formula  symmetry  case  method  volume [Å³ per atom]
tetragonal Hf₅Zn₃  P4/mmm  -1% biaxial strain in the (001) plane  PBEsol  18.5
monoclinic Sr₃In₈Sn₃  Cm  -  r2SCAN+rVV10  28.7